Calculated properties

| Crystal | Symmetry | System | Theory | Binding energy of chains in HSE06 without a dispersion term [meV/Å] |
|---|---|---|---|---|
| S3 Sb2 | Pnma | scheme: MBD-FI, parts: chains | HSE06 without dispersion (on r²SCAN+D3's structures) | 122 |